First-principles data

Task: estimate the r2SCAN meta-GGA result for InO(OH) (Pmn2<sub>1</sub>, #31).
Answer: total magnetic moment 0.00 μB/formula unit

Q: What does DFT (PBEsol) give for ZnMn2CrO6 (R3) (remark: another spin order may be lower)?
A: The total magnetic moment per formula unit is 4.0 μB.

Q: What does r2SCAN meta-GGA give for hexagonal CuS?
A: The total spin moment per formula unit is 0.00 μB.

Task: estimate the r2SCAN meta-GGA result for Mn<sub>2</sub>FeOF<sub>5</sub> (P-42<sub>1</sub>m, #113).
Answer: magnetic moment 0.00 μB/formula unit

Task: estimate the r2SCAN meta-GGA result for Mn<sub>3</sub>Ta<sub>4</sub>O<sub>12</sub>F<sub>2</sub> (R-3m, #166) (remark: another spin order may be lower).
Answer: magnetic moment 14.99 μB/formula unit

Q: What does r2SCAN meta-GGA give for CsLuMgS<sub>3</sub> (Cmcm, #63)?
A: The magnetic moment is 0.00 μB/formula unit.

Task: estimate the DFT (PBE) result for MoO<sub>2</sub>Cl<sub>2</sub> (Pnma, #62).
Answer: net magnetic moment 0.00 μB per formula unit

Q: What does r2SCAN meta-GGA give for UPt (Cmcm, #63)?
A: The net moment per formula unit is 0.00 μB.

Task: estimate the r²SCAN+rVV10 result for ThMg<sub>4</sub>As<sub>4</sub> (P-3m1, #164).
Answer: magnetic moment 0.00 μB per formula unit

Task: estimate the r2SCAN meta-GGA result for RbAg<sub>2</sub>SbS<sub>4</sub> (I-42m, #121).
Answer: total magnetic moment 0.00 μB per formula unit

Task: estimate the LC-ωPBE result for K<sub>2</sub>GaCoO<sub>4</sub> (Pm, #6).
Answer: magnetic moment 0.00 μB/formula unit

Q: What does rev-vdW-DF2 give for TlF (P-3m1, #164)?
A: The magnetic moment is 0.00 μB/formula unit.

Task: estimate the r²SCAN+D4 result for ZnBr<sub>2</sub> (R-3m, #166).
Answer: net moment per formula unit 0.00 μB

Q: What does r2SCAN meta-GGA give for Ni2CoGe (I4/mmm)?
A: The magnetic moment is 2.61 μB per formula unit.

Task: estimate the r2SCAN meta-GGA result for Y<sub>3</sub>Ni<sub>2</sub>RhSb<sub>3</sub> (I-4m2, #119).
Answer: total magnetic moment 0.00 μB per formula unit

Task: estimate the r2SCAN meta-GGA result for V2Mo2Fe2Si5 (Ibam).
Answer: net magnetic moment 0.00 μB/formula unit

Q: What does r2SCAN meta-GGA give for YbRuIrSi2 (I-4m2)?
A: The total spin moment is 0.3 μB per formula unit.

Task: estimate the r²SCAN0 result for davemaoite (CaSiO<sub>3</sub>) (Pm-3m, #221).
Answer: total magnetic moment 0.00 μB/formula unit

Task: estimate the r²SCAN+U result for KMnMoF<sub>6</sub> (Pmmm, #47).
Answer: net moment per formula unit 0.00 μB

Task: estimate the r2SCAN meta-GGA result for MnIr<sub>2</sub>Al<sub>4</sub> (R-3m, #166).
Answer: net magnetic moment 3.33 μB/formula unit

Task: estimate the r²SCAN+U result for ScW<sub>4</sub>O<sub>12</sub> (C2/m, #12).
Answer: magnetic moment per formula unit 0.00 μB

Task: estimate the r2SCAN meta-GGA result for Zr<sub>2</sub>VSi (P4/nmm, #129).
Answer: total spin moment 0.00 μB per formula unit

Task: estimate the DFT (PBEsol) result for ilmenite NiTiO3 (R-3) (remark: not the ground state).
Answer: magnetic moment 2.0 μB/formula unit

Q: What does HSE06 hybrid DFT give for Co<sub>3</sub>NiF<sub>4</sub>Br<sub>4</sub> (Cm, #8) (remark: another spin order may be lower)?
A: The total magnetic moment per formula unit is 11.00 μB.